Calculated properties

crystal  symmetry  functional  remark  result
Ba2LaCu2NbO8  No. 140  r2SCAN+U  -  cell volume V (56 atoms) 761.0 Å³
La10C4I15  P-1  r2SCAN+rVV10  -  cell volume V 1032 Å³; number of atoms in the cell 29; volume per atom 35.58 Å³
Ti3Ni3Cd2Si  No. 38  GGA-PBEsol  -  cell volume V (18 atoms) 259.4 Å³; volume per atom 14.41 Å³
ScTaN2O  Ima2  GGA-PBEsol  -  cell volume V (Z = 4) 229.9 Å³; volume per atom 11.50 Å³
K3NaAg4(NO3)4F4  No. 1  r²SCAN  -  cell volume V 402.6 Å³; number of formula units Z 1; volume per atom 14.38 Å³
PdAuSb4  No. 123  GGA-PBEsol  -  cell volume V (Z = 1) 147.2 Å³
TlInZr2O6  No. 38  GGA-PBEsol  -  cell volume V (Z = 2) 287.5 Å³
CaY8Bi7Te24  No. 160  r²SCAN  -  cell volume V (hexagonal axes) 4363 Å³; number of formula units Z 3
Sr2La2CdZnTl2  P-4m2  r²SCAN  -  cell volume V (8 atoms) 248.2 Å³; volume per atom 31.02 Å³
rock salt praseodymium nitride  -  r²SCAN  -  cell volume V 141.8 Å³; number of formula units Z 4
TaRhPdZn  No. 119  PET-OMat-S (machine-learned potential)  -  cell volume V 120.7 Å³; number of formula units Z 2
URhSb  No. 216  HSE  -  cell volume V (12 atoms) 279.1 Å³
Cs2MgSiS4  No. 121  r2SCAN+D3(BJ)-ATM+SOC  -  cell volume V 447.9 Å³; number of atoms in the cell 16
TaBS4  No. 23  r2SCAN+rVV10  -  cell volume V 280.7 Å³; number of atoms in the cell 12
ordered Sn0.5Ge0.5Se2  No. 2  PBE+D3(BJ)  -  cell volume V 572.0 Å³; number of atoms in the cell 24; volume per atom 23.83 Å³
SnGe3O8  R-3  LDA  -  cell volume V (hexagonal axes, 36 atoms) 324.0 Å³
CrRuP  No. 62  GGA-PBEsol  -  cell volume V (Z = 4) 152.5 Å³
TiPtNi2Si4  No. 6  GGA-PBEsol  -  cell volume V 108.4 Å³; number of formula units Z 1
Ba4Cu4Co2O4Se3S  Amm2  PET-OMat-S (machine-learned potential)  doubtful: it relaxed to a cell whose proportions differ from the given one's by over 8%  cell volume V (36 atoms) 670.9 Å³
KNa2SbS2Se2  No. 42  r2SCAN+D3(BJ)-ATM  -  cell volume V (Z = 4) 842.3 Å³
CuAu-ordered AlGaN2  No. 115  rev-vdW-DF2  -  cell volume V 44.76 Å³; number of formula units Z 1
Cu2S3  No. 43  PET-OMat-S (machine-learned potential)  -  cell volume V 730.3 Å³; number of atoms in the cell 40
BaTeI  No. 71  r²SCAN  -  cell volume V (12 atoms) 537.9 Å³
ZrTaC2  No. 166  MACE-MPA-0 (machine-learned potential)  -  cell volume V (hexagonal axes, Z = 3) 144.2 Å³